First-principles data

Crystal, Symmetry, Method, Result
rock-salt NbC, Fm-3m, PBEsol, cell volume V 89.43 Å³; number of atoms in the cell 8
Cr4Zr3Se12 (chromium zirconium selenide), P3, r²SCAN+rVV10, cell volume V 857.7 Å³; number of formula units Z 2; volume per atom 22.57 Å³
W3MoO8 (tungsten molybdenum oxide), Imm2, PET-MAD-S 1.6+D3(BJ) (machine-learned potential), cell volume V 281.8 Å³; number of atoms in the cell 24
Ag5SbS4, Cmc21, r²SCAN+rVV10, cell volume V 822.4 Å³; number of formula units Z 4
ZrCo6Ge6 (zirconium cobalt germanide), P6/mmm, r2SCAN, cell volume V (13 atoms) 167.7 Å³; volume per atom 12.90 Å³
CsTiBr3 (cesium titanium bromide), P63/mmc, SevenNet-l3i5 (machine-learned potential), cell volume V 329.9 Å³; number of formula units Z 2
TlAs4O6Br, P6/mmm, r²SCAN+rVV10, cell volume V 214.8 Å³; number of atoms in the cell 12
full-Heusler CaLi2Sn, -, HSE06, cell volume V 331.2 Å³; number of atoms in the cell 16; volume per atom 20.70 Å³
ZrTaSi (zirconium tantalum silicide), Ima2, PBEsol, cell volume V 206.4 Å³; number of formula units Z 4
Al3Ga2InNP5, Cm, PBE, cell volume V 480.7 Å³; number of atoms in the cell 24
intermetallic PtZn, F-43m, r²SCAN+rVV10, cell volume V 171.8 Å³; number of formula units Z 4; volume per atom 21.48 Å³
Zr5Mo, C2/m, HISS, cell volume V (Z = 2) 267.0 Å³; volume per atom 22.25 Å³
CdSb (cadmium antimonide), Pbca, LDA, cell volume V 441.3 Å³; number of atoms in the cell 16
RbKN6, I422, PBEsol, cell volume V 277.1 Å³; number of formula units Z 2
SrZnO2 (strontium zinc oxide), Pnma, r2SCAN, cell volume V 220.0 Å³; number of atoms in the cell 16
ScBa2Cu3O7 (scandium barium copper oxide), Pmmm, r2SCAN, cell volume V (13 atoms) 165.9 Å³; volume per atom 12.76 Å³
Th3Au4, R-3, r2SCAN, "cell volume V (hexagonal axes, Z = 6) 1037 Å³; volume per atom 24.69 Å³"
CaZrP2 (calcium zirconium phosphide), R-3m, r2SCAN, "cell volume V (hexagonal axes, Z = 3) 255.4 Å³"
Cs4In4PoTe3, I4mm, vdW-DF-C09, cell volume V 1001 Å³; number of formula units Z 2
intermetallic Cu2Al, I4/mmm, r2SCAN, cell volume V (6 atoms) 73.56 Å³
Sr2RhO4, I4/mmm, r2SCAN, cell volume V (14 atoms) 191.2 Å³; volume per atom 13.66 Å³
Bi2C42O3, P3, r²SCAN+rVV10, cell volume V (47 atoms) 513.2 Å³; volume per atom 10.92 Å³
D022 Al3Nb, -, PET-OMAD-S (machine-learned potential), cell volume V (Z = 2) 125.2 Å³
MgZrBi, P4/nmm, r2SCAN, cell volume V (Z = 2) 143.7 Å³
intermetallic TiRh2Al3, P4/mmm, AM05, cell volume V 84.21 Å³; number of formula units Z 1
C3H5NS2, P-1, HSE06+D3, cell volume V (Z = 2) 252.0 Å³; volume per atom 11.46 Å³
CaGaSi (calcium gallium silicide), Pmmm, r2SCAN, cell volume V (Z = 2) 128.6 Å³
intermetallic Mg3TiNi4, P4/mmm, PBEsol, cell volume V (8 atoms) 109.2 Å³
NaLaHfZrO6, Cm, MACE-MPA-0 (machine-learned potential), cell volume V (20 atoms) 273.6 Å³
SrPbF4, P4/nmm, rev-vdW-DF2, cell volume V 197.6 Å³; number of atoms in the cell 12
intermetallic ScAgCuGa, F-43m, SevenNet-l3i5 (machine-learned potential), cell volume V (16 atoms) 263.0 Å³
intermetallic Ni2CuSn, I-4m2, r2SCAN, cell volume V (8 atoms) 103.7 Å³